{"compound": "Fe5Ni3", "space_group": "I4/mmm", "method": "PBEsol+SOC", "electronic DOS in a window of about ±0.2 eV centered on the Fermi energy [states/eV per atom]": 1.325, "largest local magnetic moment (spin contribution) [μB]": 2.712, "highest atom-resolved orbital moment mL in absolute value [μB]": 0.056}
{"compound": "Nb4TiCN4", "space_group": "P-6m2", "method": "DFT-r2SCAN", "electronic DOS in a window of about ±0.2 eV centered on the Fermi energy [states/eV per atom]": 0.446}
{"compound": "ThSe", "system": "(110) film, about 10 Å thick", "method": "v2-sregTM", "electronic DOS in a window of about ±0.2 eV centered on the Fermi energy [states/eV per atom]": 1.255}
{"compound": "Cd5Cu", "space_group": "Pmmm", "system": "at the lattice parameters of Ag5Cu", "method": "DFT-PBEsol", "electronic DOS in a window of about ±0.2 eV centered on the Fermi energy [states/eV per atom]": 0.287, "unscreened plasma energy averaged over polarisation directions [eV]": 8.913, "(ρλ)_avg over directions [10⁻¹⁶ Ω m²]": 8.455}
{"compound": "MgRhNiIn(110) slab", "space_group": "F-43m", "system": "t_film = 4.4 Å", "method": "DFT-r2SCAN", "electronic DOS in a window of about ±0.2 eV centered on the Fermi energy [states/eV per atom]": 0.586}
{"compound": "GeSi8C", "space_group": "R3m", "method": "WC", "electronic DOS in a window of about ±0.2 eV centered on the Fermi energy [states/eV per atom]": 0.072}
{"compound": "KIn4", "space_group": "I4/mmm", "method": "optB88-vdW", "electronic DOS in a window of about ±0.2 eV centered on the Fermi energy [states/eV per atom]": 0.324}
{"compound": "V5Fe", "space_group": "Cmmm", "method": "DFT-r2SCAN", "electronic DOS in a window of about ±0.2 eV centered on the Fermi energy [states/eV per atom]": 0.939}